First-principles data

Formula & Space group & Theory & Longest distance from Mg to its first shell of neighbours [Å] \\
\hline
Mg2NiO3 & Immm & HSE06 & 2.096 \\